Computed values

## ScInSe2Te in No. 160
PET-OMat-S+D3(BJ) (machine-learned potential) results
cell volume V (hexagonal axes, Z = 3): 388.0 Å³

## Cs2NaAsBr6 in Fm-3m
DFT (PBEsol) results
cell volume V: 1334 Å³
number of atoms in the cell: 40

## Tl3Ga5C6 in No. 6
DFT (r2SCAN) results
cell volume V (14 atoms): 218.9 Å³

## ordered Sn0.5Ge0.5Te2 in No. 112
DFT (PBEsol) results
cell volume V (12 atoms): 410.3 Å³
volume per atom: 34.19 Å³

## MgGeSb2 in I-42d
DFT (r2SCAN) results
cell volume V: 502.2 Å³
number of formula units Z: 4

## Ti3WIn2 in P4/mmm
DFT (r2SCAN) results
cell volume V (6 atoms): 107.7 Å³

## Ti5Si2N3 in R-3m
DFT (r2SCAN) results
cell volume V (hexagonal axes): 349.8 Å³
number of atoms in the cell: 30

## HfTi2Fe3Ir3Ga3 in No. 44
MACE-MPA-0 (machine-learned potential) results
cell volume V: 337.3 Å³
number of formula units Z: 2
volume per atom: 14.05 Å³

## D023 MnPd3
DFT (r2SCAN) results
cell volume V: 238.1 Å³
number of formula units Z: 4
volume per atom: 14.88 Å³

## CsCl-type LaZn in No. 221
PW91 results
cell volume V: 53.07 Å³
number of atoms in the cell: 2

## MgCd2Y3Au2Ag in No. 38
rMS-RPBEl results
cell volume V: 411.8 Å³
number of atoms in the cell: 18

## Cd2PbS2Se in No. 1
DFT (PBEsol) results
cell volume V (Z = 2): 276.6 Å³

## HfZrAsP in P-6m2
HISS results
cell volume V: 150.4 Å³
number of formula units Z: 2

## TlC2O2 in C2/m
r²SCAN+rVV10 results
cell volume V: 299.0 Å³
number of formula units Z: 4
volume per atom: 14.95 Å³

## LuTa3O9 in No. 62
DFT (r2SCAN) results
cell volume V: 595.9 Å³
number of formula units Z: 4

## AlBAs2 in No. 115
PBE+D3(BJ) results
cell volume V: 71.92 Å³
number of formula units Z: 1
volume per atom: 17.98 Å³

## TeS2O8 in C2/c
r²SCAN+rVV10 results
cell volume V (Z = 4): 587.8 Å³

## IrO2 in No. 164
DFT (r2SCAN) results
cell volume V: 36.33 Å³
number of atoms in the cell: 3

## rocksalt HoTe in No. 225
r²SCAN+rVV10 results
cell volume V: 224.6 Å³
number of atoms in the cell: 8
volume per atom: 28.07 Å³

## ZrRuIrAl in No. 44
DFT (r2SCAN) results
cell volume V (Z = 2): 124.0 Å³

## NiPd5 in No. 65
DFT (PBEsol) results
cell volume V (12 atoms): 167.6 Å³

## GaAl2P2Sb in No. 44
DFT (r2SCAN) results
cell volume V: 276.9 Å³
number of atoms in the cell: 12
volume per atom: 23.07 Å³

## wurtzite BeS in No. 186
DFT (r2SCAN) results
cell volume V: 58.04 Å³
number of atoms in the cell: 4

## Al4NPAs2 in No. 25
PBE+D3(BJ) results
cell volume V: 159.4 Å³
number of formula units Z: 1

## TaTi3V4Si4 in No. 107
PET-MAD-S 1.6 (machine-learned potential) results
cell volume V (24 atoms): 345.9 Å³
volume per atom: 14.41 Å³

## BaPbNb2O6 in P4/mmm
WC results
cell volume V: 134.7 Å³
number of formula units Z: 1

## CaLaFeSnO6 in No. 7
r²SCAN+rVV10 results
cell volume V: 246.0 Å³
number of atoms in the cell: 20

## Zn2SSe in Cm
Stillinger-Weber (force field) results
cell volume V: 171.4 Å³
number of formula units Z: 2
volume per atom: 21.43 Å³

## LaPtGa3 in No. 107
DFT (PBEsol) results
cell volume V (10 atoms): 196.1 Å³

## Bi2Se2Te in Cm
HSE06+D3 results
cell volume V (Z = 2): 307.3 Å³
volume per atom: 30.73 Å³

## Zr2MnFeIr2Al2 in No. 115
rVV10 results
cell volume V (Z = 1): 123.0 Å³

## GeSiO4 in No. 4
DFT (PBEsol) results
cell volume V: 186.8 Å³
number of formula units Z: 2
volume per atom: 15.57 Å³